DFT-PBE predicts that Hf2HgO6Sr in No. 155 has a net moment of 0.00 μB/atom.
rev-vdW-DF2 gives a 2D sheet of 1T-PtSe2 in No. 164 (2 layers) a cleavage energy of 0.41 J/m2.
rSCAN predicts that C2HfSi in No. 160 (remark: doubtful) has a hole mass (harmonic mean over directions) of 1.334 m_e.
PBEsol with the coupling to phonons gives AcLa3Te2 in No. 107 a Sommerfeld coefficient γ of 26.27 mJ/(mol K²).
DFT-HSE06 gives Ge2ICl3 in Cm a calculated band gap of 1.68 eV.
a calculation of effective masses (r²SCAN on HSE06+D3's structure, without spin-orbit coupling) gives Br2NbO4Ta in No. 8 a mean hole mass of 2.08 mₑ, a density-of-states mass of the electrons of 1.22 mₑ, an electron mass in the lightest direction of 0.37 mₑ, an electron mass in the heaviest direction of 42.82 mₑ, an electrons' distance to the next band at their edge of 0.41 eV and a density-of-states mass of the holes of 4.85 mₑ.
DFT-PBEsol gives BGaP2 in No. 156 (+1.2% biaxial strain in the (0001) plane) a strain normal to the (0001) plane of -0.308 %.
DFT-HSE06 gives AuBr4Cu in No. 157 a calculated least direct gap of 1.34 eV.
r²SCAN+rVV10 with independent particles and HSE06's gap, where absorption reaches 1 per μm predicts that Ba4ClISb2 in No. 166 (remark: by direct transitions alone, 0.11 eV above the indirect gap) has a photon energy at which absorption reaches 1 per μm of 1.59 eV.
G₀W₀@r²SCAN (with r²SCAN's spin-orbit coupling added) predicts that Cd2ZnTeO6 in P21/c has a calculated least direct gap by G0W0 with spin-orbit coupling of 3.09 eV and a calculated excess of the least direct gap over the band gap by G0W0 with spin-orbit coupling of 0.00 eV.
DFT-HSE06 gives ClNO2 in No. 4 a calculated band gap of 4.66 eV.
DFT-r2SCAN gives BaSrTi2O6 in R3m a shear modulus of 62 GPa and a Young's modulus of 161 GPa.
r²SCAN+rVV10 gives BiInTe3 in R3m a density of 7.08 g/cm³, an energy above competing phases of 20 meV/atom and a cohesive energy of 2.86 eV/atom.
optB86b-vdW predicts that Br6Cu2Sn in No. 148 has a net moment of 0.00 μB/atom.
PBEsol+DMFT at 600 K with U = 6.8 eV and a fixed double counting, paramagnetic predicts that BCo4Th in No. 191 (u: 6.8, double counting: fixed, kelvin: 600) has a paramagnet's gap by DMFT of 0.0 eV, a mass enhancement by DMFT of 1.9, an electronic heat capacity coefficient γ by DMFT, per formula unit of 58.9 mJ/(mol K²), a paramagnet's largest lasting local moment along one axis by DMFT of 0.9 μB and a largest instantaneous local moment along one axis by DMFT of 1.62 μB.
a calculation of effective masses (r²SCAN on HSE06's structure, without spin-orbit coupling) predicts that Sr2BiTaO6 in P21/c has a hole mass in the lightest direction of 0.48 mₑ, a hole mass in the heaviest direction of 0.73 mₑ, a holes' distance to the next band at their edge of 0.00 eV, an electrons' least distance to the next band, among the states near their edge of 0.23 eV, a holes' least distance to the next band, among the states near their edge of 0.00 eV and a distance from the electrons' edge to the other spin's of 0.00 eV.